## ErCoGe in Pnma, #62
DFT (r2SCAN) results
total magnetic moment without the 4f contribution: 0.00 μB per formula unit

## Pm3Os2O10 in C2/m, #12
DFT (r2SCAN) results
total magnetic moment without the 4f contribution: 0.00 μB per formula unit

## DyCrO4 in I4122
r2SCAN+U results
total magnetic moment without the 4f contribution: 1 μB per formula unit
non-4f contribution to the magnetisation: 0.15 T